First-principles data

We ran r²SCAN+rVV10 on Ru3Ga2As5 (I-43m) and found that its bulk modulus K is 164 GPa.
When antifluorite diberyllium carbide is calculated with PBE+D3, the bulk modulus K is 214 GPa.